Simulation summary

crystal, theory, shortest nearest-neighbour distance across the interface [Å]
ZnGa2O4(100) [Fd-3m] on top of CsPbBr3(010) [Pnma], r2SCAN+rVV10, 2.27